Computed values

crystal & symmetry & system & theory & result & expt. \\
\hline
Sc$_{6}$BiSbPS$_{3}$ & #5 & - & PET-OMAD-S (machine-learned potential) & shear modulus (Hill average) 48.31 GPa; Young's modulus (Hill average) 122.0 GPa; highest zone-centre vibration of the computed cell 323.5 cm⁻¹; energy of mixing from Sc6Bi2PS3 and Sc6Sb2PS3 in the C2/m structure 0.579 meV/atom; Poisson's ratio (Hill average) 0.263; longitudinal speed of sound in a polycrystal 5.448 km/s & - \\
Al$_{2}$PSb & #156 & - & r²SCAN & shear modulus (Hill average) 38.79 GPa; Young's modulus (Hill average) 97.84 GPa; elastic constant C11 124.1 GPa; elastic constant C12 43.65 GPa; elastic constant C13 32.62 GPa & - \\
PbZrO3 & P21/m & - & r²SCAN & shear modulus (Hill average) 46.88 GPa; Young's modulus (Hill average) 121.5 GPa; Poisson's ratio (Hill average) 0.296; longitudinal speed of sound in a polycrystal 4.438 km/s; transverse speed of sound in a polycrystal 2.388 km/s & - \\
AuPbSb (gold lead antimonide) & #216 & in the AuSnSb lattice & PET-OMat-S (machine-learned potential) & shear modulus (Hill average) 10.70 GPa; Young's modulus (Hill average) 30.75 GPa; elastic constant C11 113.2 GPa; elastic constant C12 66.08 GPa; elastic constant C44 5.90 GPa; Poisson's ratio (Hill average) 0.437 & - \\
CdZn$_{3}$Se$_{3}$Te & #46 & - & PET-MAD-S 1.6+D3(BJ) (machine-learned potential) & shear modulus (Hill average) 23.71 GPa; Young's modulus (Hill average) 62.23 GPa; highest zone-centre vibration of the computed cell 215.0 cm⁻¹; energy relative to the R3m order 3.633 meV/atom; Poisson's ratio (Hill average) 0.312; longitudinal speed of sound in a polycrystal 3.954 km/s & - \\
BeO (beryllium oxide) & #176 & - & PBEsol & shear modulus (Hill average) 98.33 GPa; Young's modulus (Hill average) 248.0 GPa; elastic constant C11 285.7 GPa; elastic constant C12 107.7 GPa; elastic constant C13 104.1 GPa & BeO (P63mc): shear modulus 159 GPa (298 K, polycrystal average from single-crystal values), Young's modulus 345 GPa \\
Ni-Au-Zn compound Ni$_{2}$AuZn & #123 & - & SevenNet-l3i5 (machine-learned potential) & shear modulus (Hill average) 42.34 GPa; Young's modulus (Hill average) 115.7 GPa; elastic constant C11 185.1 GPa; elastic constant C12 128.9 GPa; elastic constant C13 125.5 GPa; elastic constant C33 164.8 GPa & - \\
MoCu$_{3}$Se$_{4}$ (molybdenum copper selenide) & #215 & - & PET-OMat-S (machine-learned potential) & shear modulus (Hill average) 21.31 GPa; Young's modulus (Hill average) 52.41 GPa; elastic constant C11 65.09 GPa; elastic constant C12 15.87 GPa; elastic constant C44 19.36 GPa; Poisson's ratio (Hill average) 0.229 & - \\